First-principles data

Compound; Symmetry; Theory; Result
SrCuScSe3; Cmcm; r²SCAN; "electric field gradient (EFG) V_zz at strontium nuclei 1.55 ×10²¹ V/m²; asymmetry parameter of the electric field gradient at Sr 0.59; magnitude of C_Q(Sr) 11.4 MHz; highest Sr NQR frequency 1.85 MHz; electric field gradient (EFG) V_zz at copper nuclei 0.73 ×10²¹ V/m²; asymmetry parameter of the electric field gradient at Cu 0.54"
AgNb(PO4)2; C2/m; r²SCAN; "electric field gradient (EFG) V_zz at silver nuclei -17.7 ×10²¹ V/m²; asymmetry parameter of the electric field gradient at Ag 0.02; electric field gradient (EFG) V_zz at niobium nuclei 3.19 ×10²¹ V/m²; asymmetry parameter of the electric field gradient at Nb 0.64; magnitude of C_Q(Nb) 24.6 MHz; highest Nb NQR frequency 3.97 MHz"
Nd2TeS2; P-3m1; r2SCAN+rVV10; "electric field gradient (EFG) V_zz at tellurium nuclei -2.61 ×10²¹ V/m²; asymmetry parameter of the electric field gradient at Te 0.00; electric field gradient (EFG) V_zz at sulfur nuclei -0.86 ×10²¹ V/m²; asymmetry parameter of the electric field gradient at S 0.00; magnitude of C_Q(S) 1.45 MHz; highest S NQR frequency 0.724 MHz"
Zr2TiNi; P4mm; r²SCAN; "electric field gradient (EFG) V_zz at titanium nuclei 2.25 ×10²¹ V/m²; asymmetry parameter of the electric field gradient at Ti 0.00; magnitude of C_Q(Ti) 13.4 MHz; highest Ti NQR frequency 2.87 MHz; electric field gradient (EFG) V_zz at nickel nuclei -2.11 ×10²¹ V/m²; asymmetry parameter of the electric field gradient at Ni 0.00"
Rb4NaPa3Te8; R-3m; r2SCAN+rVV10; "electric field gradient (EFG) V_zz at sodium nuclei 0.096 ×10²¹ V/m²; asymmetry parameter of the electric field gradient at Na 0.35; magnitude of C_Q(Na) 0.242 MHz; highest Na NQR frequency 0.123 MHz"
tetragonal MnFeAs; P4/nmm; r²SCAN; "electric field gradient (EFG) V_zz at manganese nuclei -3.03 ×10²¹ V/m²; asymmetry parameter of the electric field gradient at Mn 0.00; magnitude of C_Q(Mn) 24.2 MHz; highest Mn NQR frequency 7.25 MHz; electric field gradient (EFG) V_zz at iron nuclei 1.06 ×10²¹ V/m²; asymmetry parameter of the electric field gradient at Fe 0.52"
PtAsBr; P42/mmc; r2SCAN+rVV10; "electric field gradient (EFG) V_zz at arsenic nuclei 2.36 ×10²¹ V/m²; asymmetry parameter of the electric field gradient at As 0.05; magnitude of C_Q(As) 17.8 MHz; highest As NQR frequency 8.89 MHz; electric field gradient (EFG) V_zz at bromine nuclei -30.5 ×10²¹ V/m²; asymmetry parameter of the electric field gradient at Br 0.51"
KNa2Mg2H7; I4/mmm; r2SCAN+rVV10; "electric field gradient (EFG) V_zz at potassium nuclei 0.23 ×10²¹ V/m²; asymmetry parameter of the electric field gradient at K 0.00; magnitude of C_Q(K) 0.341 MHz; highest K NQR frequency 0.170 MHz; electric field gradient (EFG) V_zz at sodium nuclei -0.78 ×10²¹ V/m²; asymmetry parameter of the electric field gradient at Na 0.00"
MnPt2Te6; C2/m; r2SCAN+rVV10; "electric field gradient (EFG) V_zz at manganese nuclei 1.02 ×10²¹ V/m²; asymmetry parameter of the electric field gradient at Mn 0.47; magnitude of C_Q(Mn) 8.17 MHz; highest Mn NQR frequency 2.36 MHz"
SrAg2Ta2O7; Immm; r²SCAN; "electric field gradient (EFG) V_zz at tantalum nuclei -7.65 ×10²¹ V/m²; asymmetry parameter of the electric field gradient at Ta 0.23; magnitude of C_Q(Ta) 586 MHz; highest Ta NQR frequency 125 MHz"
Ni4Rh4Cu; I4/mmm; r²SCAN; "electric field gradient (EFG) V_zz at nickel nuclei -0.87 ×10²¹ V/m²; asymmetry parameter of the electric field gradient at Ni 0.98; magnitude of C_Q(Ni) 3.43 MHz; highest Ni NQR frequency 1.97 MHz; electric field gradient (EFG) V_zz at rhodium nuclei 1.46 ×10²¹ V/m²; asymmetry parameter of the electric field gradient at Rh 0.21"
K2LiScBr6; Fm-3m; r2SCAN+rVV10; "electric field gradient (EFG) V_zz at potassium nuclei 0.00 ×10²¹ V/m²; electric field gradient (EFG) V_zz at lithium nuclei 0.00 ×10²¹ V/m²; electric field gradient (EFG) V_zz at scandium nuclei 0.00 ×10²¹ V/m²; electric field gradient (EFG) V_zz at bromine nuclei 12.4 ×10²¹ V/m²; asymmetry parameter of the electric field gradient at Br 0.00; magnitude of C_Q(Br) 92.9 MHz"
Ag2Be2F7; C2/m; r²SCAN; "electric field gradient (EFG) V_zz at silver nuclei -9.03 ×10²¹ V/m²; asymmetry parameter of the electric field gradient at Ag 0.44; electric field gradient (EFG) V_zz at beryllium nuclei 0.158 ×10²¹ V/m²; asymmetry parameter of the electric field gradient at Be 0.76; magnitude of C_Q(Be) 0.201 MHz; highest Be NQR frequency 0.110 MHz"
Zr9Cu2P4; P4/mbm; r²SCAN; "electric field gradient (EFG) V_zz at copper nuclei 1.73 ×10²¹ V/m²; asymmetry parameter of the electric field gradient at Cu 0.96; magnitude of C_Q(Cu) 9.22 MHz; highest Cu NQR frequency 5.27 MHz; electric field gradient (EFG) V_zz at phosphorus nuclei -1.07 ×10²¹ V/m²; asymmetry parameter of the electric field gradient at P 0.94"
Nb2CuGa; P4/mmm; r²SCAN; "electric field gradient (EFG) V_zz at niobium nuclei 5.73 ×10²¹ V/m²; asymmetry parameter of the electric field gradient at Nb 0.76; magnitude of C_Q(Nb) 44.4 MHz; highest Nb NQR frequency 7.04 MHz; electric field gradient (EFG) V_zz at copper nuclei -4.07 ×10²¹ V/m²; asymmetry parameter of the electric field gradient at Cu 0.00"
Tl2CeAg2Se4; C2/m; r2SCAN+rVV10; "electric field gradient (EFG) V_zz at thallium nuclei -4.00 ×10²¹ V/m²; asymmetry parameter of the electric field gradient at Tl 0.18; electric field gradient (EFG) V_zz at silver nuclei 0.60 ×10²¹ V/m²; asymmetry parameter of the electric field gradient at Ag 0.81"